First-principles data

formula & space group & theory & result \\
\hline
lithium nickel fluoride (Li₂Ni₃F₁₂) & R-3, #148 & r²SCAN & cell volume V (hexagonal axes) 504.4 Å³; number of formula units Z 3 \\
BaSbS & P4/nmm, #129 & r²SCAN & unit-cell volume 199.0 Å³; number of atoms in the cell 6 \\
Sr₃Sc₂Cu₂O₅S₂ & I4/mmm, #139 & HSE & volume of the unit cell (28 atoms) 430.8 Å³; volume per atom 15.39 Å³ \\
NiAl₂ intermetallic & Fm-3m, #225 & r²SCAN & cell volume 179.0 Å³; number of formula units Z 4; volume per atom 14.92 Å³ \\
Ni₂CuAl₃ intermetallic & Pm, #6 & MACE-MPA-0 (machine-learned potential) & unit cell volume 77.43 Å³; number of formula units Z 1; volume per atom 12.91 Å³ \\
platinum telluride (Pt₂Te) & P6₃/mmc, #194 & GGA-PBEsol & volume of the unit cell 115.0 Å³; number of atoms in the cell 6; volume per atom 19.17 Å³ \\
iron cobalt silicide (Fe₅Co₇Si₈) & Pm, #6 & r²SCAN & conventional cell volume 211.4 Å³; number of atoms in the cell 20 \\
rubidium radium bromide (Rb₂Ra₃Br₈) & C2/m, #12 & r2SCAN+rVV10 & unit cell volume 1273 Å³; number of formula units Z 2; volume per atom 48.98 Å³ \\
YCo4Sn3Sb9 & Cm & r2SCAN+rVV10 & cell volume (Z = 2) 746.3 Å³; volume per atom 21.95 Å³ \\
P3N4H2Br7 & Cm & r2SCAN+D4 & volume of the unit cell (Z = 2) 752.3 Å³ \\
Lu₂SbO₃Br₃ & C2/m, #12 & r2SCAN+D4 & conventional cell volume (Z = 4) 721.4 Å³ \\
magnesium orthoborate & Pnnm, #58 & GGA-PBEsol & unit cell volume 204.8 Å³; number of formula units Z 2; volume per atom 9.310 Å³ \\